DFT results

Crystal & Symmetry & System & Theory & Remark & Result & experimental value \\
\hline
BaMg2Sb2 & I4/mmm & - & PET-OMat-S+D3(BJ) (machine-learned potential) & - & direction-averaged lattice contribution to the thermal conductivity at 300 K 2.103 W m⁻¹ K⁻¹; lattice contribution to the thermal conductivity normal to the c axis at 300 K 2.556 W m⁻¹ K⁻¹; κ$_L$ along the c axis at 300 K 1.199 W m⁻¹ K⁻¹; lattice thermal conductivity (κ$_{xx}$ + κ$_{yy}$ + κ$_{zz}$)/3 at 300 K with one isotope per element 2.220 W m⁻¹ K⁻¹ & - \\
Mg4RuIrGe2 & P-6m2 & - & r2SCAN meta-GGA & - & mean Bader atomic volume of magnesium 6.5 Å3; mean Bader atomic volume of ruthenium 34.2 Å3; mean Bader atomic volume of iridium 35.5 Å3; mean Bader atomic volume of germanium 21.7 Å3 & - \\
MnBa$_2$SbO$_6$ & #139 & - & HSE06 hybrid DFT & - & magnitude of the largest Mn magnetic moment within atomic spheres 3.36 μB & - \\
Te$_2$Se & #186 & - & r2SCAN+SOC & The undoped crystal's own electrons and holes change the coefficient by 10 μV/K or more up to 10¹⁹ per cm³ at 600 K and up to 10²⁰ at 900 K, and the second set's often at heavier doping and lower temperature too. Those values, of which some even have their sign reversed, hang on the gap, and on giving electrons and holes the same relaxation time. r2SCAN usually makes a gap too narrow. HSE06 gives these bands a gap of 0.41 eV & undoped Seebeck coefficient α at 300 K (scattering rate ∝ DOS) -503 μV/K; undoped Seebeck coefficient α at 600 K (scattering rate ∝ DOS) -247 μV/K; undoped Seebeck coefficient α at 900 K (scattering rate ∝ DOS) -161 μV/K & - \\
C$_{10}$H$_{10}$Br$_2$Cl$_4$CoN$_2$ & #2 & - & r2SCAN+rVV10 shifted to the HSE06 gap & - & long-wavelength refractive index 1.73; optical permittivity ε$_{opt}$ 3.01; 589 nm refractive index 1.77; birefringence in the long-wavelength limit 0.126; Δn(589 nm) 0.137; V$_d$ 31 & - \\
Pd3S & Cmcm & +2% biaxial strain in the (010) plane & MACE-MPA-0 (machine-learned potential) & - & V/N 16 Å³/atom & - \\
nickel(II) metaphosphate (NiP$_2$O$_6$) & #15 & - & r2SCAN+U & - & site-averaged Ni spin moment (incl. induced contributions) 2 μB & - \\
BaPtP$_2$O$_8$ & #12 & - & r2SCAN meta-GGA & - & m$_e$* along b 0.79 m_e; electron effective mass along a direction 3° from [10$\bar{1}$] 3.8 m_e; electron effective mass along a direction 2° from [101] 26 m_e & - \\
MgCu$_2$SiTe$_3$S & #8 & holes & r2SCAN+SOC & The undoped crystal's own electrons and holes change the coefficient by 10 μV/K or more up to 10¹⁸ per cm³ at 900 K, and the second set's often at heavier doping and lower temperature too. Those values hang on the gap, and on giving electrons and holes the same relaxation time. r2SCAN usually makes a gap too narrow. HSE06 gives these bands a gap of 1.62 eV & 600 K Seebeck coefficient when doped to 1e+18 carriers per cubic centimeter 599 μV/K; 600 K Seebeck coefficient when doped to 1e+19 carriers per cubic centimeter 404 μV/K; 600 K Seebeck coefficient when doped to 1e+20 carriers per cubic centimeter 232 μV/K; 600 K Seebeck coefficient when doped to 1e+21 carriers per cubic centimeter 116 μV/K & - \\
Ag$_3$Y$_2$Ba & #123 & - & HSE06 hybrid DFT & - & frequency of the lowest Γ-point optical mode (negative values denote imaginary frequencies) 47.56 cm-1 & - \\
SrCa3Hf4O12 & Pm & Hf on Ca's site, site 1a at 0.48 0 0.51 & r2SCAN with HSE06 band edges & further charges may be stable & unpaired-spin count for q = +2 0.00; unpaired-spin count for q = +1 1; unpaired-spin count for q = 0 0.00 & - \\
In$_2$Pd$_2$SrBa & #164 & - & r2SCAN meta-GGA & - & Re ε$_r$ at 633 nm wavelength -7.9; imaginary dielectric function ε$_2$(633 nm) 6.6 & - \\
Sn$_2$In$_6$Mg & #164 & - & r2SCAN meta-GGA & elastically unstable & elastic stiffness constant C$_{11}$ 53.4 GPa; elastic stiffness constant C$_{12}$ 53.5 GPa; elastic stiffness constant C$_{13}$ 28.7 GPa; elastic stiffness constant C$_{33}$ 31.8 GPa; elastic stiffness constant C$_{44}$ 5.1 GPa; elastic stiffness constant C$_{14}$ -5.3 GPa & - \\
Ag(001)/tetragonal zirconia-type ZrO$_2$(001) interface & - & - & r2SCAN+rVV10 & this method failed a lab check: a work of adhesion's change between two substrates & W$_{sep}$ 0.72 J m⁻²; work of adhesion (limited to the metal's work of cohesion) 0.72 J m⁻²; contact angle 116 deg & Ag on ZrO2: work of adhesion = 0.43 J/m² (liquid metal) \\
Pb$_3$BaLi$_2$ & #191 & (20$\bar{2}$1) surface & GGA-PBEsol & - & work function 3.3 eV & - \\
C15b Laves phase Ni$_4$MgCa & - & - & r2SCAN meta-GGA & - & total magnetic moment per atom 0.2 μ_B/atom & - \\